formula & symmetry & theory & result \\
\hline
Ti2InSi & P4/mmm & GGA-PBEsol & lowest optical phonon at the zone centre (negative if imaginary) 114.2 cm⁻¹; resistivity from phonons at 300 K (in the basal plane) 22.51 μΩ cm; resistivity from phonons at 300 K (along c) 47.01 μΩ cm; electron-phonon coupling constant λ 0.339; electrons' mean free path at 300 K 6.120 nm \\
orthorhombic Cs$_{5}$SiAs$_{3}$ & Pnma, no. 62 & r2SCAN+rVV10 & band centre from the valence band top (filled shells, As 4p) -1.29 eV \\